Within DFT-r2SCAN, HfRu on ZnS(001) is found to have an interfacial energy of 0.61 J m⁻².